First-principles data

Compound, Symmetry, Method, λ_dip (reflectance) [nm], Reflectivity at the dip [%]
La₄IrTeS₂, P2/m, r2SCAN+rVV10, 650, 22
BaPd₁₂Ge₆, R3̄m, DFT (r2SCAN), 700, 49
Sr₂Mg₄Zn₃Al, P4̄m2, DFT (r2SCAN), 480, 54
LaHfNbIr₂, I4̄m2, DFT (r2SCAN), 420, 40
La₂Ni₄Zn₅, Fmmm, DFT (r2SCAN), 570, 49
RhPt2Al4, R-3m, DFT (r2SCAN), 740, 53
SrMgRhZn₂, P4/mmm, DFT (r2SCAN), 420, 33
BaIr₂Si₂, Fddd, DFT (r2SCAN), 640, 31
CaHfIr2, P4/mmm, DFT (r2SCAN), 420, 32
LaAu₃Ga₄, P4/mmm, DFT (r2SCAN), 630, 54
BaMn2Ga9, P6/mmm, DFT (r2SCAN), 570, 56
ThRu₃B₂, P6/mmm, DFT (r2SCAN), 450, 45
Sr2Au3Al6, P-62m, DFT (r2SCAN), 530, 49
Sr₆Au₅Sn, Immm, DFT (r2SCAN), 450, 24
YMgPdGa, F4̄3m, DFT (r2SCAN), 530, 36
ZrNbNi6, P-6m2, DFT (r2SCAN), 390, 56